Computed values

## sodium cuprate(III) (space group No. 12), electron transport
HSE06 with spin–orbit coupling results
Seebeck coefficient at 600 K and a carrier concentration of 1e+18 cm⁻³: -684 uV/K
Seebeck coefficient at 600 K and a carrier concentration of 1e+19 cm⁻³: -486 uV/K
Seebeck coefficient at 600 K and a carrier concentration of 1e+20 cm⁻³: -292 uV/K
Seebeck coefficient at 600 K and a carrier concentration of 1e+21 cm⁻³: -129 uV/K